Calculated properties

monoclinic Sr2Cu2TeO6Br2 (P2_1/c, #14) | r2SCAN+U | number of electrons in occupied 4p states per Br atom 5.7 | DOS-weighted average of E − E_VBM over occupied Br 4p states -1.33 eV | number of electrons in occupied 2p states per O atom 5.1 | DOS-weighted average of E − E_VBM over occupied O 2p states -2.75 eV
monoclinic TlLa2NiO6 (P2_1/c, #14) | r2SCAN+U | number of electrons in occupied 4f states per La atom 0.2 | DOS-weighted average of E − E_VBM over occupied La 4f states -2.17 eV | number of electrons in occupied 3d states per Ni atom 8.0 | DOS-weighted average of E − E_VBM over occupied Ni 3d states -3.60 eV | number of electrons in occupied 2p states per O atom 4.9 | DOS-weighted average of E − E_VBM over occupied O 2p states -2.51 eV
Tl2PbCu(NO2)6 (Fmmm) | r2SCAN+U | number of electrons in occupied 6p states per Pb atom 1.0 | DOS-weighted average of E − E_VBM over occupied Pb 6p states -3.08 eV | number of electrons in occupied 3d states per Cu atom 9.3 | DOS-weighted average of E − E_VBM over occupied Cu 3d states -4.04 eV | number of electrons in occupied 2p states per N atom 2.5 | DOS-weighted average of E − E_VBM over occupied N 2p states -7.67 eV
SmPN3 (C2/c) | r2SCAN meta-GGA | number of electrons in occupied 5d states per Sm atom 1.4 | DOS-weighted average of E − E_VBM over occupied Sm 5d states -3.00 eV | number of electrons in occupied 3p states per P atom 1.3 | DOS-weighted average of E − E_VBM over occupied P 3p states -6.35 eV | number of electrons in occupied 2p states per N atom 4.1 | DOS-weighted average of E − E_VBM over occupied N 2p states -3.29 eV
monoclinic La2RuSi2 (C2/m, #12) | r2SCAN meta-GGA | number of electrons in occupied 5d states per La atom 2.2 | La 5d-band center vs. EF (occupied states) -2.02 eV | number of electrons in occupied 4f states per La atom 0.2 | La 4f-band center vs. EF (occupied states) -1.57 eV | number of electrons in occupied 4d states per Ru atom 7.4 | Ru 4d-band center vs. EF (occupied states) -2.40 eV
triclinic C20H32Ag2N6O6P2 (P-1, #2) | r2SCAN+rVV10 | number of electrons in occupied 4d states per Ag atom 9.8 | DOS-weighted average of E − E_VBM over occupied Ag 4d states -2.62 eV | number of electrons in occupied 2p states per C atom 2.8 | DOS-weighted average of E − E_VBM over occupied C 2p states -5.91 eV | number of electrons in occupied 3p states per P atom 2.9 | DOS-weighted average of E − E_VBM over occupied P 3p states -3.86 eV
tetragonal Ca2MgPd4Ge3 (P-4m2, #115) | r2SCAN meta-GGA | number of electrons in occupied 4d states per Pd atom 9.4 | Pd 4d-band center vs. EF (occupied states) -3.57 eV | number of electrons in occupied 4s states per Ge atom 1.6 | Ge 4s-band center vs. EF (occupied states) -8.88 eV | number of electrons in occupied 4p states per Ge atom 3.3 | Ge 4p-band center vs. EF (occupied states) -3.12 eV
tetragonal V4FeNi15 (P4/mmm, #123) | r2SCAN meta-GGA | number of electrons in occupied 3d states per V atom 3.9 | V 3d-band center vs. EF (occupied states) -2.80 eV | number of electrons in occupied 3d states per Fe atom 6.5 | Fe 3d-band center vs. EF (occupied states) -4.04 eV | number of electrons in occupied 3d states per Ni atom 8.8 | Ni 3d-band center vs. EF (occupied states) -2.50 eV
hexagonal YAuS2 (P6_3/mmc, #194) | r2SCAN+rVV10 | number of electrons in occupied 4d states per Y atom 1.7 | number of electrons in occupied 5d states per Au atom 9.6 | DOS-weighted average of E − E_VBM over occupied Au 5d states -2.47 eV | number of electrons in occupied 3p states per S atom 4.8 | DOS-weighted average of E − E_VBM over occupied S 3p states -2.62 eV
Cu2AlF6 (Pnnm) | r2SCAN+U | number of electrons in occupied 3d states per Cu atom 9.5 | DOS-weighted average of E − E_VBM over occupied Cu 3d states -2.80 eV | number of electrons in occupied 3p states per Al atom 0.5 | DOS-weighted average of E − E_VBM over occupied Al 3p states -7.29 eV | number of electrons in occupied 2p states per F atom 5.7 | DOS-weighted average of E − E_VBM over occupied F 2p states -6.05 eV
monoclinic Eu2Mo3O10(SeO3)2·H2O (P2_1/m, #11) | r2SCAN meta-GGA | number of electrons in occupied 1s states per H atom 0.4 | H 1s-band center vs. EF (occupied states) -6.92 eV | number of electrons in occupied 4p states per Se atom 2.1 | Se 4p-band center vs. EF (occupied states) -4.86 eV | number of electrons in occupied 2p states per O atom 4.8 | O 2p-band center vs. EF (occupied states) -3.00 eV
trigonal NbWFe4 (P-3m1, #164) | r2SCAN meta-GGA | number of electrons in occupied 4d states per Nb atom 4.4 | Nb 4d-band center vs. EF (occupied states) -2.42 eV | number of electrons in occupied 5d states per W atom 5.1 | W 5d-band center vs. EF (occupied states) -2.52 eV | number of electrons in occupied 3d states per Fe atom 6.7 | Fe 3d-band center vs. EF (occupied states) -2.76 eV
trigonal LaMgRh2Ga2 (P-3m1, #164) | r2SCAN meta-GGA | number of electrons in occupied 5d states per La atom 2.0 | La 5d-band center vs. EF (occupied states) -2.03 eV | number of electrons in occupied 4f states per La atom 0.1 | La 4f-band center vs. EF (occupied states) -1.56 eV | number of electrons in occupied 4d states per Rh atom 8.5 | Rh 4d-band center vs. EF (occupied states) -2.47 eV
orthorhombic CuMgAuO4 (Imma, #74) | r2SCAN+U | number of electrons in occupied 3d states per Cu atom 9.0 | DOS-weighted average of E − E_VBM over occupied Cu 3d states -4.82 eV | number of electrons in occupied 5d states per Au atom 8.7 | DOS-weighted average of E − E_VBM over occupied Au 5d states -4.11 eV | number of electrons in occupied 2p states per O atom 5.1 | DOS-weighted average of E − E_VBM over occupied O 2p states -3.39 eV
tetragonal PdPt5As (P4/mmm, #123) | r2SCAN meta-GGA | number of electrons in occupied 4d states per Pd atom 9.2 | Pd 4d-band center vs. EF (occupied states) -2.81 eV | number of electrons in occupied 5d states per Pt atom 9.0 | Pt 5d-band center vs. EF (occupied states) -3.24 eV | number of electrons in occupied 4s states per As atom 1.6 | As 4s-band center vs. EF (occupied states) -12.83 eV
monoclinic K2AcNpO6 (P2_1/c, #14) | r2SCAN meta-GGA | number of electrons in occupied 3p states per K atom 5.9 | DOS-weighted average of E − E_VBM over occupied K 3p states -12.06 eV | number of electrons in occupied 6d states per Ac atom 1.1 | DOS-weighted average of E − E_VBM over occupied Ac 6d states -2.30 eV | number of electrons in occupied 5f states per Ac atom 0.5 | DOS-weighted average of E − E_VBM over occupied Ac 5f states -1.70 eV
tetragonal La2CoIr3As4 (P-4m2, #115) | r2SCAN meta-GGA | number of electrons in occupied 5d states per La atom 2.3 | La 5d-band center vs. EF (occupied states) -2.86 eV | number of electrons in occupied 4f states per La atom 0.2 | La 4f-band center vs. EF (occupied states) -1.84 eV | number of electrons in occupied 3d states per Co atom 7.8 | Co 3d-band center vs. EF (occupied states) -2.04 eV
monoclinic Pb(IO3)2 (P2_1/c, #14) | r2SCAN meta-GGA | number of electrons in occupied 2p states per O atom 4.9 | DOS-weighted average of E − E_VBM over occupied O 2p states -2.37 eV
Pd9Au2Bi4 (P-3m1) | r2SCAN meta-GGA | number of electrons in occupied 4d states per Pd atom 9.4 | Pd 4d-band center vs. EF (occupied states) -2.60 eV | number of electrons in occupied 5d states per Au atom 9.7 | Au 5d-band center vs. EF (occupied states) -4.39 eV | number of electrons in occupied 6s states per Bi atom 1.8 | Bi 6s-band center vs. EF (occupied states) -11.07 eV
rhombohedral Bi8S3 (R-3m, #166) | r2SCAN+rVV10 | number of electrons in occupied 6s states per Bi atom 1.9 | Bi 6s-band center vs. EF (occupied states) -10.86 eV | number of electrons in occupied 6p states per Bi atom 2.9 | Bi 6p-band center vs. EF (occupied states) -2.92 eV | number of electrons in occupied 3p states per S atom 4.6 | S 3p-band center vs. EF (occupied states) -3.62 eV
tetragonal Ti4VIn3 (P4/mmm, #123) | r2SCAN meta-GGA | number of electrons in occupied 3d states per Ti atom 2.9 | Ti 3d-band center vs. EF (occupied states) -1.34 eV | number of electrons in occupied 3d states per V atom 4.0 | V 3d-band center vs. EF (occupied states) -1.17 eV | number of electrons in occupied 5s states per In atom 1.1 | In 5s-band center vs. EF (occupied states) -6.31 eV
rhombohedral K3CeY3Te8 (R-3m, #166) | r2SCAN+rVV10 | number of electrons in occupied 5s states per Te atom 1.7 | DOS-weighted average of E − E_VBM over occupied Te 5s states -9.94 eV | number of electrons in occupied 5p states per Te atom 4.7 | DOS-weighted average of E − E_VBM over occupied Te 5p states -1.51 eV
Rb2NaSbCl6 (Fm-3m) | r2SCAN+rVV10 | number of electrons in occupied 4p states per Rb atom 6.0 | DOS-weighted average of E − E_VBM over occupied Rb 4p states -10.07 eV | number of electrons in occupied 5s states per Sb atom 2.0 | DOS-weighted average of E − E_VBM over occupied Sb 5s states -6.97 eV | number of electrons in occupied 5p states per Sb atom 1.9 | number of electrons in occupied 3p states per Cl atom 5.6
12R-Ba4ZrRu3O12 | r2SCAN meta-GGA | number of electrons in occupied 5p states per Ba atom 5.9 | DOS-weighted average of E − E_VBM over occupied Ba 5p states -12.27 eV | number of electrons in occupied 4d states per Zr atom 1.9 | DOS-weighted average of E − E_VBM over occupied Zr 4d states -4.50 eV | number of electrons in occupied 4d states per Ru atom 5.9 | DOS-weighted average of E − E_VBM over occupied Ru 4d states -3.76 eV
hexagonal Hf4GaSnC2 (P-6m2, #187) | r2SCAN meta-GGA | number of electrons in occupied 5d states per Hf atom 2.9 | Hf 5d-band center vs. EF (occupied states) -3.08 eV | number of electrons in occupied 4s states per Ga atom 1.2 | Ga 4s-band center vs. EF (occupied states) -6.04 eV | number of electrons in occupied 4p states per Ga atom 2.2 | Ga 4p-band center vs. EF (occupied states) -2.29 eV
tetragonal Ag2S (P4/nmm, #129) | r2SCAN meta-GGA | number of electrons in occupied 4d states per Ag atom 9.8 | DOS-weighted average of E − E_VBM over occupied Ag 4d states -3.93 eV | number of electrons in occupied 3p states per S atom 4.9 | DOS-weighted average of E − E_VBM over occupied S 3p states -3.23 eV
orthorhombic Eu(BF4)Cl (Pmn2_1, #31) | r2SCAN meta-GGA | number of electrons in occupied 3p states per Cl atom 5.4 | DOS-weighted average of E − E_VBM over occupied Cl 3p states -5.23 eV | number of electrons in occupied 2p states per F atom 5.1 | DOS-weighted average of E − E_VBM over occupied F 2p states -8.44 eV
cubic Zr4Rh7Ga6 (Im-3m, #229) | r2SCAN meta-GGA | number of electrons in occupied 4p states per Ga atom 2.3 | Ga 4p-band center vs. EF (occupied states) -2.98 eV
tetragonal FePd12Sn3 (P4/mmm, #123) | r2SCAN meta-GGA | number of electrons in occupied 5p states per Sn atom 2.4 | Sn 5p-band center vs. EF (occupied states) -4.28 eV
monoclinic GdVO3 (Pc, #7) | r2SCAN+U | number of electrons in occupied 5d states per Gd atom 1.1 | DOS-weighted average of E − E_VBM over occupied Gd 5d states -5.07 eV | number of electrons in occupied 4f states per Gd atom 7.1 | DOS-weighted average of E − E_VBM over occupied Gd 4f states -5.59 eV | number of electrons in occupied 3d states per V atom 3.1 | DOS-weighted average of E − E_VBM over occupied V 3d states -2.92 eV
Ir4SnBi12 (Im-3) | r2SCAN+rVV10 | number of electrons in occupied 5d states per Ir atom 8.2 | Ir 5d-band center vs. EF (occupied states) -2.83 eV | number of electrons in occupied 5s states per Sn atom 1.9 | Sn 5s-band center vs. EF (occupied states) -6.82 eV | number of electrons in occupied 5p states per Sn atom 2.1 | Sn 5p-band center vs. EF (occupied states) -2.70 eV
orthorhombic BaLaPd2In4 (Amm2, #38) | r2SCAN meta-GGA | number of electrons in occupied 4d states per Pd atom 9.3 | Pd 4d-band center vs. EF (occupied states) -3.28 eV | number of electrons in occupied 5s states per In atom 1.2 | In 5s-band center vs. EF (occupied states) -5.68 eV | number of electrons in occupied 5p states per In atom 2.2 | In 5p-band center vs. EF (occupied states) -2.58 eV